Calculated properties

We ran r2SCAN on LaFeB4 (space group Pbam) and found that its volume of the conventional unit cell is 261.1 Å³ and its number of formula units Z is 4.
We ran PBE on cubic LuYCo₄ (space group F4̄3m) and found that its volume of the conventional unit cell is 360.1 Å³ and its number of formula units Z is 4.
When tetragonal BaFeMnP₂ (space group I4̄m2) is calculated with PBEsol, the volume of the conventional unit cell (Z = 2) is 174.5 Å³ and the volume per atom is 17.45 Å³.
We ran SCAN on tetragonal Na₂TlNbO₄ (space group I4̄2m) and found that its volume of the conventional unit cell (Z = 2) is 262.0 Å³ and its volume per atom is 16.38 Å³.